{"compound": "Sc3PtIn2", "space_group": "P-3m1", "method": "DFT (r2SCAN)", "ΔE_f [eV per atom]": -0.72}
{"compound": "hexagonal KBeP", "space_group": "P6̄m2", "method": "DFT (PBEsol)", "ΔE_f [eV per atom]": -0.42}
{"compound": "cubic NbFeCoIn", "space_group": "F4̄3m", "method": "DFT (r2SCAN)", "ΔE_f [eV per atom]": -0.04}
{"compound": "monoclinic CaOBr", "space_group": "C2/m", "method": "DFT (PBEsol)", "ΔE_f [eV per atom]": -2.10}
{"compound": "Ca2PtSe", "space_group": "R-3m", "method": "DFT (PBEsol)", "ΔE_f [eV per atom]": -1.24}
{"compound": "tetragonal CaPbMo₂O₈", "space_group": "I4̄", "method": "DFT (r2SCAN)", "ΔE_f [eV per atom]": -2.36}
{"compound": "Al3B3P4As2", "space_group": "P3m1", "method": "hybrid DFT (HSE06)", "ΔE_f [eV per atom]": -0.24}
{"compound": "monoclinic In₄Al₃P₆Bi", "space_group": "Cm", "method": "PET-MAD-S 1.6 (machine-learned potential)", "ΔE_f [eV per atom]": -0.41}